Calculated properties

Task: estimate the a thermal average over PBEsol's bands (fitted to HSE06's, with spin-orbit coupling) result for Ag2SiTe2Se in No. 36.
Answer: conductivity effective mass of holes from the HSE06 band structure 0.806 m₀

Task: estimate the a thermal average over PBEsol's bands (fitted to HSE06's, with spin-orbit coupling) result for zinc-blende BeSe in F-43m.
Answer: conductivity effective mass of holes from the HSE06 band structure 0.539 m₀

Q: What does a thermal average over PBEsol's bands (fitted to HSE06's, with spin-orbit coupling) give for Mg2CdSe3 in No. 36 (carriers: holes)?
A: The conductivity effective mass of holes from the HSE06 band structure is 1.356 m₀.